- Sn(OH)Cl3·3H2O (P21/c): r2SCAN+rVV10 calculated energy band gap 3.96 eV
- Rb2LiIrI6 (P-3m1): vdW-DF2 calculated energy band gap 1.15 eV